First-principles data

When ZrRhZn4 (space group F-43m) is calculated with r²SCAN, the color coordinate L* is 78, the colour parameter a* is 3, the CIE b* is 2 and the C* is 3.

When Cs3Tl3PbCl8 (space group R-3m) is calculated with HSE06, the computed Eg is 4.41 eV.